DFT results

Task: estimate the r²SCAN with HSE06 band edges result for Nb vacancy in SrBi2Nb2O9 [Cmc21].
Answer: zero-phonon line (ZPL) for electron capture at q = -1 1.96 eV, dFC (electron capture, initial charge state -1) 1.34 eV, average phonon energy for electron capture in charge state -1 103 meV and classical NMP barrier (e⁻ capture, initial charge state -1) 0.07 eV

Task: estimate the r²SCAN with HSE06 band edges result for an interstitial hydrogen atom in double perovskite strontium magnesium molybdenum oxide [I4/m] (remark: further charges may be stable).
Answer: ZPL for capture of a valence-band hole (initial charge state 0) 2.89 eV, Franck-Condon shift dFC for capture of a hole by a center of charge 0 0.84 eV, ⟨ħω⟩ (h⁺ capture, initial q = 0) 83 meV, lower bound to the Huang-Rhys S factor for hole capture at a centre in charge state 0 10.2, classical hole capture barrier from the configuration coordinate diagram (initial charge 0) 1.24 eV and luminescence band maximum for radiative capture of a hole by the defect with charge 0 2.04 eV

Q: What does r²SCAN with HSE06 band edges give for interstitial S in CdBeS2 [I-42d]?
A: The zero-phonon line (ZPL) for electron capture at q = +1 is 2.78 eV, the dFC (electron capture, initial charge state +1) is 0.57 eV, the average phonon energy for electron capture in charge state +1 is 35 meV, the classical NMP barrier (e⁻ capture, initial charge state +1) is 2.14 eV, the photoluminescence peak energy for radiative recombination of a conduction-band electron with the defect in charge state +1 is 2.21 eV and the full width at half maximum of the emission band at 300 K for electron capture at charge +1 is 0.43 eV.

Q: What does HSE06 give for substitutional chromium on the lanthanum site in hexagonal lanthanum sesquioxide?
A: The ZPL for capture of a valence-band hole (initial charge state 0) is 2.82 eV, the Franck-Condon shift dFC for capture of a hole by a center of charge 0 is 1.59 eV, the ⟨ħω⟩ (h⁺ capture, initial q = 0) is 66 meV, the lower bound to the Huang-Rhys S factor for hole capture at a centre in charge state 0 is 24.3, the classical hole capture barrier from the configuration coordinate diagram (initial charge 0) is 0.24 eV and the luminescence band maximum for radiative capture of a hole by the defect with charge 0 is 1.23 eV.

Task: estimate the r²SCAN with HSE06 band edges result for an interstitial molybdenum atom in diamond-cubic germanium.
Answer: zero-phonon line (ZPL) for electron capture at q = +1 0.42 eV, dFC (electron capture, initial charge state +1) 0.08 eV, average phonon energy for electron capture in charge state +1 21 meV, lower-bound Huang-Rhys factor for capture of an electron by the defect with charge +1 3.8, classical NMP barrier (e⁻ capture, initial charge state +1) 0.34 eV and photoluminescence peak energy for radiative recombination of a conduction-band electron with the defect in charge state +1 0.33 eV

Q: What does r²SCAN with HSE06 band edges give for Ga vacancy in perovskite YGaO3 [Pnma] (remark: further charges may be stable)?
A: The zero-phonon line (ZPL) for electron capture at q = -2 is 4.03 eV, the dFC (electron capture, initial charge state -2) is 1.09 eV, the average phonon energy for electron capture in charge state -2 is 51 meV, the lower-bound Huang-Rhys factor for capture of an electron by the defect with charge -2 is 21.5, the classical NMP barrier (e⁻ capture, initial charge state -2) is 1.99 eV and the photoluminescence peak energy for radiative recombination of a conduction-band electron with the defect in charge state -2 is 2.95 eV.

Q: What does r²SCAN+rVV10 with HSE06 band edges give for substitutional iron on the magnesium site in AgInMg₂Se₄ [I4̄2m]?
A: The zero-phonon line (ZPL) for electron capture at q = +1 is 1.29 eV, the dFC (electron capture, initial charge state +1) is 0.20 eV, the average phonon energy for electron capture in charge state +1 is 26 meV, the lower-bound Huang-Rhys factor for capture of an electron by the defect with charge +1 is 7.7, the classical NMP barrier (e⁻ capture, initial charge state +1) is 1.51 eV and the photoluminescence peak energy for radiative recombination of a conduction-band electron with the defect in charge state +1 is 1.09 eV.

Task: estimate the r²SCAN with HSE06 band edges result for the sulfur vacancy in IrPS [P2₁3].
Answer: zero-phonon line (ZPL) for electron capture at q = +1 1.75 eV, dFC (electron capture, initial charge state +1) 0.26 eV, average phonon energy for electron capture in charge state +1 27 meV, lower-bound Huang-Rhys factor for capture of an electron by the defect with charge +1 9.8, classical NMP barrier (e⁻ capture, initial charge state +1) 2.10 eV and photoluminescence peak energy for radiative recombination of a conduction-band electron with the defect in charge state +1 1.49 eV

Q: What does r²SCAN with HSE06 band edges give for interstitial C in rhombohedral Al4C3 [R-3m]?
A: The zero-phonon line (ZPL) for electron capture at q = +1 is 1.24 eV, the dFC (electron capture, initial charge state +1) is 0.48 eV, the average phonon energy for electron capture in charge state +1 is 106 meV, the lower-bound Huang-Rhys factor for capture of an electron by the defect with charge +1 is 4.5, the classical NMP barrier (e⁻ capture, initial charge state +1) is 0.30 eV and the photoluminescence peak energy for radiative recombination of a conduction-band electron with the defect in charge state +1 is 0.76 eV.

Task: estimate the r²SCAN with HSE06 band edges result for the sulfur vacancy in AgInS₅Zn₃ [P1] (position 1a, x/a = 0.39, y/b = 0.02, z/c = 0.99) (remark: further charges may be stable).
Answer: zero-phonon line (ZPL) for electron capture at q = +2 1.41 eV, dFC (electron capture, initial charge state +2) 1.26 eV, average phonon energy for electron capture in charge state +2 14 meV, lower-bound Huang-Rhys factor for capture of an electron by the defect with charge +2 88.0 and classical NMP barrier (e⁻ capture, initial charge state +2) 0.00 eV

Task: estimate the r²SCAN+rVV10 with HSE06 band edges result for H vacancy in C2H9BKN [P21/c] (site 4e at 0.1 0.54 0.23) (remark: further charges may be stable).
Answer: zero-phonon line (ZPL) for electron capture at q = +1 2.59 eV, dFC (electron capture, initial charge state +1) 0.87 eV, average phonon energy for electron capture in charge state +1 79 meV, lower-bound Huang-Rhys factor for capture of an electron by the defect with charge +1 11.0, classical NMP barrier (e⁻ capture, initial charge state +1) 0.85 eV and photoluminescence peak energy for radiative recombination of a conduction-band electron with the defect in charge state +1 1.72 eV

Q: What does r²SCAN with HSE06 band edges give for substitutional iron on the magnesium site in MgO₅Te₂ [Pbcn] (remark: further charges may be stable)?
A: The zero-phonon line (ZPL) for electron capture at q = +1 is 1.83 eV, the dFC (electron capture, initial charge state +1) is 0.69 eV, the average phonon energy for electron capture in charge state +1 is 61 meV and the lower-bound Huang-Rhys factor for capture of an electron by the defect with charge +1 is 11.3.

Task: estimate the r²SCAN with HSE06 band edges result for the silicon vacancy in Ag₂HgS₄Si [Pmn2₁] (remark: further charges may be stable).
Answer: zero-phonon line (ZPL) for electron capture at q = +2 0.88 eV and classical NMP barrier (e⁻ capture, initial charge state +2) 0.00 eV